Computed values

C20H17NO in P-1
functional: HSE
calculated minimum vertical gap between the valence and conduction bands: 4.06 eV
calculated band gap with SOC: 4.04 eV

melt-quenched amorphous As26In17Se57
functional: r2SCAN+rVV10
remark: a learned potential made the glass
harmonic phonon specific heat at 500 K: 0.292 J/(g K)
harmonic phonon specific heat at 600 K: 0.294 J/(g K)

Cs5Ac2F12 in C2/m
functional: r²SCAN
shortest Ac–F distance: 2.44 Å
F–F nearest-neighbor distance: 2.55 Å
shortest Cs–F distance: 2.88 Å

K2MgAu4S4 in Ibam
functional: r²SCAN
average volume per atom: 24.6 Å^3/atom

C7H10O5 in P1
functional: r2SCAN + SOC
SOC-corrected r2SCAN band gap: 5.33 eV

α-BeO
functional: PBEsol+D3(BJ)
calculated lowest direct bandgap: 7.687 eV
measured: band gap 10.6 eV

Y4Al3Si in Imm2
functional: r²SCAN
electric field gradient Vzz at Si: -0.68 ×10²¹ V/m²
electric field gradient asymmetry η at the silicon nucleus: 0.38

CuCrO4 in C2/c
functional: r2SCAN+U
shear modulus G: 37 GPa
Young's modulus: 89 GPa